{"formula": "Ti6AgAu", "sg": "Pm-3", "xc": "r2SCAN", "volume of the unit cell (Z = 1) [Å³]": 132.6, "volume per atom [Å³]": 16.57}
{"formula": "GeSi2N4", "sg": "Cc", "xc": "PBEsol", "unit cell volume (Z = 4) [Å³]": 284.2}
{"formula": "trigonal Cu2Al3", "sg": "P-3m1", "xc": "PBEsol", "unit cell volume [Å³]": 72.43, "number of formula units Z": 1}
{"formula": "Ga2AlP3", "sg": "I-4m2", "xc": "GFN1-xTB (tight binding)", "volume of the unit cell (12 atoms) [Å³]": 265.3}
{"formula": "trigonal CsCr3O8", "sg": "P-3m1", "xc": "PBE+U", "conventional cell volume (Z = 1) [Å³]": 216.7, "volume per atom [Å³]": 18.06}
{"formula": "FeV2O5", "sg": "Cmcm", "xc": "r2SCAN+U", "volume of the unit cell (Z = 4) [Å³]": 358.1}
{"formula": "rhombohedral CaSb2ZrO6", "sg": "R3", "xc": "r2SCAN", "remark": "doubtful", "cell volume (hexagonal axes) [Å³]": 505.5, "number of formula units Z": 3}
{"formula": "Ta4TiW5", "sg": "P4/mmm", "xc": "r2SCAN+SOC", "unit-cell volume (10 atoms) [Å³]": 166.2, "volume per atom [Å³]": 16.62}
{"formula": "cubic SrLaCrGeO6", "sg": "F-43m", "xc": "r2SCAN+rVV10", "conventional cell volume [Å³]": 451.6, "number of formula units Z": 4, "volume per atom [Å³]": 11.29}
{"formula": "BaZn3Al4", "sg": "P4/mmm", "xc": "r2SCAN", "unit cell volume [Å³]": 161.5, "number of formula units Z": 1}
{"formula": "CaNb2O4", "sg": "Pbcm", "xc": "r2SCAN+rVV10", "volume of the conventional unit cell (28 atoms) [Å³]": 349.2, "volume per atom [Å³]": 12.47}
{"formula": "BiTi2O4", "sg": "C2/m", "xc": "r2SCAN", "volume of the unit cell [Å³]": 496.4, "number of atoms in the cell": 28}
{"formula": "GaSiCN", "sg": "P3m1", "xc": "r2SCAN", "conventional cell volume [Å³]": 43.13, "number of formula units Z": 1}
{"formula": "trigonal Cs3TlNp2O9", "sg": "P-3m1", "xc": "r2SCAN", "unit cell volume (15 atoms) [Å³]": 281.7}
{"formula": "tetragonal ordered Ba2As0.5P0.5", "sg": "P4/mmm", "xc": "HSE06", "unit cell volume (6 atoms) [Å³]": 233.2}
{"formula": "beta-Ti3Au", "sg": "Pm-3n", "xc": "vdW-DF-cx", "unit-cell volume (8 atoms) [Å³]": 128.5}